Simulation summary

* monoclinic Ca5PbBr12 in C2/m, no. 12: r²SCAN+rVV10 electron mass within layers 1.1 m_e, electron density of states mass 1.6 m_e, effective density of conduction states at 300 K 5e+19 per cm³, distance to the next conduction band 0.56 eV, hole mass 3.6 m_e, hole mass within layers 3.1 m_e
* monoclinic C5H8CuO5 in P21/c, no. 14: r²SCAN+rVV10 electron mass within layers 13 m_e, electron density of states mass 11 m_e, effective density of conduction states at 300 K 8.6e+20 per cm³, distance to the next conduction band of its spin 0.00 eV, distance to the conduction bottom of the other spin 2.39 eV, hole mass 49 m_e
* orthorhombic BaH2At in Fmmm, no. 69: r²SCAN+rVV10 electron mass within layers 0.43 m_e, electron density of states mass 0.98 m_e, effective density of conduction states at 300 K 2.4e+19 per cm³, distance to the next conduction band 0.52 eV, hole mass 0.80 m_e, hole mass within layers 2.7 m_e
* triclinic C15H11AgCl3N5O3 in P-1, no. 2: r²SCAN+rVV10 electron mass within layers 4.5 m_e, electron density of states mass 4.4 m_e, effective density of conduction states at 300 K 2.3e+20 per cm³, distance to the next conduction band 0.03 eV, hole mass within layers 47 m_e, hole density of states mass 13 m_e
* UAs2O6 in C2/m: r²SCAN+rVV10 electron mass within layers 12 m_e, electron density of states mass 28 m_e, effective density of conduction states at 300 K 3.7e+21 per cm³, distance to the next conduction band 0.00 eV, hole mass 1.4 m_e, hole mass within layers 1.2 m_e
* monoclinic InCrI6 in C2, no. 5: r²SCAN+U+rVV10 electron mass within layers 7.1 m_e, electron density of states mass 9.0 m_e, effective density of conduction states at 300 K 6.8e+20 per cm³, distance to the next conduction band of its spin 0.01 eV, hole mass 1.5 m_e, hole mass within layers 1.9 m_e
* monoclinic IrBrCl2 in Cm, no. 8: r²SCAN+rVV10 electron mass within layers 2.4 m_e, electron density of states mass 5.3 m_e, effective density of conduction states at 300 K 3e+20 per cm³, distance to the next conduction band 0.03 eV, hole mass 2.3 m_e, hole mass within layers 2.0 m_e
* monoclinic NH4Eu(SO4)2 in P21/c, no. 14: r²SCAN+rVV10 electron mass within layers 49 m_e, electron density of states mass 20 m_e, effective density of conduction states at 300 K 2.2e+21 per cm³, distance to the next conduction band of its spin 0.00 eV, distance to the conduction bottom of the other spin 3.94 eV, hole mass 16 m_e